Within r²SCAN+rVV10 shifted to the HSE06 gap, C5H6BrNO4S [P21/c] is found to have a refractive index extrapolated to infinite wavelength of 1.72, an electronic dielectric constant of 2.95, a RI at 589 nm of 1.75, a birefringence Δn at long wavelengths of 0.236, a birefringence (λ = 589 nm) of 0.264 and an Abbe number V_d of 35.
Ca5Sn2N6 [C2/m, monoclinic] was studied in r²SCAN shifted to the HSE06 gap, where its refractive index extrapolated to infinite wavelength equals 2.33, its electronic dielectric constant equals 5.44, its RI at 589 nm equals 2.51, its birefringence Δn at long wavelengths equals 0.124, its birefringence (λ = 589 nm) equals 0.156 and its energy at which direct absorption first reaches 1 per micrometre equals 2.50 eV.
barium fluorosilicate [R-3m, rhombohedral] was studied in r²SCAN shifted to the HSE06 gap, where its refractive index extrapolated to infinite wavelength equals 1.45, its electronic dielectric constant equals 2.11, its RI at 589 nm equals 1.46, its birefringence Δn at long wavelengths equals 0.008, its birefringence (λ = 589 nm) equals 0.008 and its Abbe number V_d equals 120.
Tl2YInBr6 [R3, rhombohedral] was studied in r²SCAN+rVV10 shifted to the HSE06 gap, where its refractive index extrapolated to infinite wavelength equals 2.06, its electronic dielectric constant equals 4.25, its RI at 589 nm equals 2.15, its birefringence Δn at long wavelengths equals 0.063, its birefringence (λ = 589 nm) equals 0.066 and its Abbe number V_d equals 15.